Simulation summary

PbYbBr4 (space group P2/m, monoclinic) / HSE06 / calculated min. direct gap: 2.27 eV / calculated energy gap including spin-orbit interaction: 1.15 eV / calculated direct band gap with SOC: 1.15 eV
HgMnI3 (space group P-1, triclinic) / HSE06 / calculated min. direct gap: 2.77 eV / calculated energy gap including spin-orbit interaction: 2.62 eV
Ba4RhNBr2 (space group P2/m, monoclinic) / HSE06 / calculated min. direct gap: 1.26 eV / calculated energy gap including spin-orbit interaction: 0.69 eV
Ba3VS5 (space group Pnma, orthorhombic) / r²SCAN+rVV10 / calculated min. direct gap: 0.43 eV
Al2SbAs (space group P-4m2, tetragonal) / r²SCAN+rVV10 / calculated min. direct gap: 1.04 eV
ScAlCO (space group R-3m, rhombohedral) / HSE06 / calculated min. direct gap: 2.43 eV
SrEuAuSb (space group F-43m, cubic) / HSE06 / calculated min. direct gap: 0.83 eV
C10H16N2O8Pd (space group P1) / HSE06 / calculated min. direct gap: 4.60 eV / calculated energy gap including spin-orbit interaction: 4.52 eV